We ran r²SCAN+rVV10 on tetragonal BaMnSbF [No. 129] and found that its hole effective mass in the ab plane is 0.40 m₀.